DFT results

DFT-PBEsol predicts that rhombohedral In2CN (R-3m) has a volume of the conventional unit cell (hexagonal axes, 24 atoms) of 313.7 Å³.

DFT-PBEsol predicts that orthorhombic Sr2Mg2HfScPd4 (C222) has a volume of the conventional unit cell (20 atoms) of 445.5 Å³.

DFT-r2SCAN predicts that Hf2MnB2 (P4/mbm) has a volume of the conventional unit cell (Z = 2) of 122.9 Å³.

DFT-PBEsol predicts that monoclinic Cd3Hg2SeTe4 (Cm) has a volume of the conventional unit cell of 661.5 Å³, a number of atoms in the cell of 20 and a volume per atom of 33.08 Å³.

SevenNet-l3i5 (machine-learned potential) gives rhombohedral Ti2Co3Ag2 (R3m) a volume of the conventional unit cell (hexagonal axes, 21 atoms) of 307.3 Å³.

DFT-r2SCAN gives tetragonal Zr2(BO4)(PO4) (I-4m2) a volume of the conventional unit cell (Z = 2) of 244.1 Å³.

DFT-PBEsol predicts that orthorhombic Ag12Sn3Sb (Fmm2) has a volume of the conventional unit cell of 1169 Å³, a number of atoms in the cell of 64 and a volume per atom of 18.27 Å³.

DFT-HSE06 gives trigonal BaIrPdO6 (P312) a volume of the conventional unit cell (Z = 1) of 135.0 Å³ and a volume per atom of 15.00 Å³.

DFT-r2SCAN gives tetragonal TiAu4 (I4/m) a volume of the conventional unit cell of 169.5 Å³ and a number of atoms in the cell of 10.

DFT-PBEsol predicts that alpha-Zr has a volume of the conventional unit cell (2 atoms) of 44.75 Å³.

optB88-vdW predicts that monoclinic HfZr2MoC4 (Cm) has a volume of the conventional unit cell of 206.5 Å³, a number of atoms in the cell of 16 and a volume per atom of 12.91 Å³.

r2SCAN+U predicts that MgCoPt6O12 (Pmmm) has a volume of the conventional unit cell of 223.8 Å³, a number of formula units Z of 1 and a volume per atom of 11.19 Å³.

rev-vdW-DF2 gives monoclinic Ge2Sn2TeSSe2 (Cm) a volume of the conventional unit cell (16 atoms) of 417.1 Å³.

DFT-PBE gives trigonal GaAl2 (P-3m1) a volume of the conventional unit cell (Z = 1) of 51.34 Å³ and a volume per atom of 17.11 Å³.

DFT-PBEsol gives MAX-phase Nb2GaC a volume of the conventional unit cell (8 atoms) of 113.4 Å³.

r2SCAN+D3(BJ)-ATM predicts that SrV2O6 (C2/m) has a volume of the conventional unit cell of 232.2 Å³ and a number of formula units Z of 2.

WC predicts that tetragonal CsN3 (P4/mmm) has a volume of the conventional unit cell (Z = 1) of 88.66 Å³ and a volume per atom of 22.17 Å³.

r2SCAN+D4 predicts that hexagonal CuBr (P63/mmc) has a volume of the conventional unit cell (4 atoms) of 86.24 Å³ and a volume per atom of 21.56 Å³.

r2SCAN+U+rVV10 predicts that CsBiMnCl6 (P312) has a volume of the conventional unit cell (9 atoms) of 307.9 Å³.

DFT-r2SCAN gives LaSCl (P21/c) a volume of the conventional unit cell of 348.1 Å³, a number of atoms in the cell of 12 and a volume per atom of 29.01 Å³.

DFT-PBEsol gives tetragonal AgHI2 (I4/mcm) a volume of the conventional unit cell of 390.4 Å³, a number of atoms in the cell of 16 and a volume per atom of 24.40 Å³.

DFT-PBEsol predicts that orthorhombic NbRu3O8 (Cmmm) has a volume of the conventional unit cell of 259.2 Å³, a number of formula units Z of 2 and a volume per atom of 10.80 Å³.

r2SCAN+rVV10 gives Ag2HgSeBr2 (Cmc21) a volume of the conventional unit cell of 635.8 Å³, a number of atoms in the cell of 24 and a volume per atom of 26.49 Å³.

PET-OMat-S (machine-learned potential) gives orthorhombic TaW2MoSi8 (Cmmm) a volume of the conventional unit cell of 333.9 Å³ and a number of atoms in the cell of 24.

DFT-r2SCAN gives tetragonal YCu4 (I4/mmm) a volume of the conventional unit cell (10 atoms) of 152.2 Å³.

DFT-PBE predicts that cubic ErPdBi (F-43m) has a volume of the conventional unit cell of 299.5 Å³ and a number of formula units Z of 4.

DFT-HSE06 predicts that orthorhombic BaAg2ZrS4 (I222) has a volume of the conventional unit cell (16 atoms) of 410.2 Å³.

PET-MAD-S 1.6 (machine-learned potential) predicts that monoclinic In2Te3 (Cc) has a volume of the conventional unit cell (20 atoms) of 742.0 Å³.

r2SCAN+rVV10 gives Bi2PoSe2 (R3m) a volume of the conventional unit cell (hexagonal axes) of 469.5 Å³ and a number of formula units Z of 3.

r2SCAN+rVV10 gives rhombohedral RbTl2Cu2Br7 (R32) a volume of the conventional unit cell (hexagonal axes, Z = 3) of 1245 Å³.

DFT-PBEsol predicts that orthorhombic BaMgSi (Pnma) has a volume of the conventional unit cell of 320.0 Å³ and a number of formula units Z of 4.

r2SCAN+rVV10 predicts that tetragonal BaSrCuO2Se (I4/mmm) has a volume of the conventional unit cell of 449.1 Å³, a number of formula units Z of 4 and a volume per atom of 18.71 Å³.